Crystal; Space group; Case; Theory; Remark; Result
W2N3Cl3; Pm; -; r²SCAN+rVV10; -; formation energy per atom -0.55 eV per atom
Sr2CaBN3; P4/mmm; -; HSE06 + SOC; -; S (undoped, 900 K) -405 uV/K
Cd2Hg2SSeTe2; Cmm2; -; r2SCAN meta-GGA; -; wavenumber of the lowest-lying optical phonon at the Brillouin zone centre (negative if imaginary) 13.10 cm^-1
ZnS; -; Co migration by the interstitial mechanism, zinc-blende, charge +1, unpaired electrons: 2; HSE06 hybrid DFT; this method missed its lab check; migration energy barrier for 3D percolation 0.66 eV
rock salt PbPo; -; conduction electrons; HSE06 + SOC; -; "peak τ-scaled power factor σS²/τ at 300 K 20 ×10¹⁰ W/(m K² s); peak τ-scaled power factor σS²/τ at 600 K 56 ×10¹⁰ W/(m K² s); peak τ-scaled power factor σS²/τ at 900 K 100 ×10¹⁰ W/(m K² s)"
AlGa₂Ru₃; Cmmm; -; r2SCAN meta-GGA; -; D(EF) 0.84 per eV per atom
AuRbTe; Pmma; -; r²SCAN+rVV10; -; "RMS atomic displacement (Rb, a axis, 298 K) 0.168 Å; rms vibrational amplitude of Rb in the b direction at 298 K 0.158 Å; rms vibrational amplitude of rubidium in the c direction at 298 K 0.184 Å; RMS atomic displacement (Au, a axis, 298 K) 0.127 Å; rms vibrational amplitude of Au in the b direction at 298 K 0.170 Å; rms vibrational amplitude of gold in the c direction at 298 K 0.147 Å"
BiPtSe; P3m1; -; r2SCAN meta-GGA; -; "interband contribution to ε2 at 3 eV 13; interband contribution to ε2 at 5 eV 7.4"